According to r2SCAN+rVV10, PbSe(100) [Fm$\bar{3}$m] covered by AgInS$_{2}$(101) [I$\bar{4}$2d] has a work of separation of 0.47 J/m^2, a minimum interfacial distance of 2.67 Å and an interface dipole (ID) of 1.39 eV. According to r2SCAN+rVV10, NdGa$_{2}$(0001) [P6/mmm] covered by MgCu$_{2}$(111) [Fd$\bar{3}$m] has a work of separation of 2.63 J/m^2, a minimum interfacial distance of 2.53 Å and a contact potential difference Φ(MgCu$_{2}$) − Φ(NdGa$_{2}$) of 0.15 eV. At the r2SCAN+rVV10 level, Pnma Co2Si(100) on R-3m YOF(01-12) (remark: this method failed a lab check: work of separation) shows a work of separation of 1.92 J/m^2. According to r2SCAN+rVV10, NaF(100) [Fm$\bar{3}$m] covered by SnO$_{2}$(100) [P4$_{2}$/mnm] has a work of separation of 0.735 J/m^2, a minimum interfacial distance of 2.07 Å and an interface dipole (ID) of 2.78 eV. At the r2SCAN+rVV10 level, a Fe(110)/Na$_{2}$O(111) stack (remark: this method failed a lab check: a work of adhesion's change between two substrates) shows a work of separation of 0.60 J/m^2, an effective work of adhesion min(W$_{sep}$, 2γ_metal) of 0.60 J/m^2 and an angle of contact of 142 deg. At the r2SCAN+rVV10 level, Cu$_{2}$ZnSiTe$_{4}$(110) [I$\bar{4}$2m] covered by Au(110) [Fm$\bar{3}$m], fit 3 (remark: this method failed a lab check: work of separation) shows a work of separation of 1.38 J/m^2. According to r2SCAN+rVV10, a RuAl(110)/MoC(10$\bar{1}$1) stack has a work of separation of 4.10 J/m^2, an effective work of adhesion min(W$_{sep}$, 2γ_metal) of 4.10 J/m^2, an angle of contact of 58.8 deg and an interlayer distance at the interface of 2.11 Å. According to r2SCAN+rVV10, P42/mnm MgF2(110) on P42/mnm TiO2(110) has a work of separation of 1.75 J/m^2, a minimum interfacial distance of 2.04 Å and an interface dipole (ID) of 0.503 eV. At the r2SCAN+rVV10 level, a Ca(111)/Si-terminated CoSi(111) stack (remark: this method failed its lab check) shows a work of separation of 2.57 J/m^2, an effective work of adhesion min(W$_{sep}$, 2γ_metal) of 1.12 J/m^2 and an angle of contact of 0 deg. According to r2SCAN+rVV10, Si(100) [Fd$\bar{3}$m] covered by PbBr$_{2}$(001) [Pnma] has a work of separation of 0.677 J/m^2, a minimum interfacial distance of 2.32 Å and an interface dipole (ID) of -0.646 eV. At the r2SCAN+rVV10 level, a Rh(111)/corundum-structured Al$_{2}$O$_{3}$(11$\bar{2}$0) stack (remark: this method failed a lab check: a work of adhesion's change between two substrates) shows a work of separation of 1.78 J/m^2, an effective work of adhesion min(W$_{sep}$, 2γ_metal) of 1.78 J/m^2 and an angle of contact of 110 deg. According to r2SCAN+rVV10, MgO(100) [Fm$\bar{3}$m] covered by CaO(100) [Fm$\bar{3}$m] has a work of separation of 0.473 J/m^2, a minimum interfacial distance of 2.21 Å and an interface dipole (ID) of -0.521 eV.